Calculated properties

(0001) Ti$_3$PtC$_2$ surface (space group P6$_3$/mmc) by r2SCAN -> surface energy per unit area 2.0 J/m2
Ag5Pd3Al (space group Imm2), +2.4% biaxial strain in the (010) plane, other dimensions held by r2SCAN -> calculated E$_g$ 0.0 eV
ordered SrAl$_{0.75}$In$_{0.25}$ (space group Pm) by PBEsol -> formation energy from the elements -0.2 eV/atom
TiPdSb (space group P-62m) by r2SCAN -> average QTAIM charge of Ti 1.30 e, average QTAIM charge of Pd -0.70 e, average QTAIM charge of Sb -0.60 e
Ca$_2$Ru$_2$Ge$_2$C (space group C2/m) by r2SCAN -> L* (CIELAB colour) 72, colour parameter a* -1, color parameter b* -4, chroma in the CIE L*a*b* colour space 4
LiBi$_2$MnO$_6$ (space group R3) by r2SCAN+U -> minimum Mn–O interatomic distance 1.88 Å, minimum Li–O interatomic distance 2.01 Å, minimum Bi–O interatomic distance 2.24 Å
Sb2TeS2 (space group R3m), electrons by HSE06 + SOC -> peak relaxation-time-normalized power factor at room temperature 5.4 ×10¹⁰ W/(m K² s), peak relaxation-time-normalized power factor at 600 K 24 ×10¹⁰ W/(m K² s), peak relaxation-time-normalized power factor at 900 K 50 ×10¹⁰ W/(m K² s)
NiCuAl$_2$ (space group Fm-3m) by r2SCAN -> Fermi-level DOS projected onto Ni 3d orbitals (per eV per Ni atom) 0.24, Fermi-level DOS projected onto Cu 3d orbitals (per eV per Cu atom) 0.061, Fermi-level DOS projected onto Al 3p orbitals (per eV per Al atom) 0.20
ordered Hf$_{0.25}$Ti$_{0.75}$O$_2$ (space group Cm), point defect V$_{\mathrm{O}}^{×}$ (site 3 of 8), 36-atom cell by r2SCAN (remark: doubtful) -> total spin moment m$_s$ of the cell 0.445 Bohr magnetons, maximum site-projected spin moment 0.087 Bohr magnetons
ZrRh (space group Cmcm) by r2SCAN -> elastic tensor component C$_{44}$ 91.7 GPa, elastic tensor component C$_{55}$ 68.1 GPa, elastic tensor component C$_{66}$ 43.7 GPa
ScSbO$_4$ (space group Cmmm) by r2SCAN -> bulk modulus B$_0$ 193 GPa
ordered AgGa$_{0.5}$Al$_{0.5}$ (space group R3m) by r2SCAN -> principal EFG component V$_{zz}$ at the Ga site -4.01 ×10²¹ V/m², η of the EFG at Ga 0.06, magnitude of the Ga quadrupole coupling constant 16.6 MHz, highest NQR transition frequency for Ga 8.30 MHz, principal EFG component V$_{zz}$ at the Al site -1.10 ×10²¹ V/m², η of the EFG at Al 0.04
ZrAsO$_4$ (space group Cm) by r2SCAN -> elastic tensor component C$_{46}$ -11.0 GPa
AgH$_3$C$_5$O$_3$S (space group P-1), n-type conduction by HSE06 + SOC (remark: The electrons are so heavy that they may hop rather than move in bands, which the calculation assumes) -> Seebeck coefficient at 900 K and a carrier concentration of 1e+18 cm⁻³ -740 μV K⁻¹, Seebeck coefficient at 900 K and a carrier concentration of 1e+19 cm⁻³ -541 μV K⁻¹, Seebeck coefficient at 900 K and a carrier concentration of 1e+20 cm⁻³ -342 μV K⁻¹, Seebeck coefficient at 900 K and a carrier concentration of 1e+21 cm⁻³ -133 μV K⁻¹
ordered In$_{0.25}$Ga$_{1.75}$O$_3$ (space group P-1) by r2SCANh -> calculated E$_g$ 3.8 eV
orthorhombic erbium cobaltite by r2SCAN+U -> root-mean-square displacement of Er along one axis at 0 K 0.029 Å, root-mean-square displacement of Co along one axis at 0 K 0.032 Å, root-mean-square displacement of O along one axis at 0 K 0.051 Å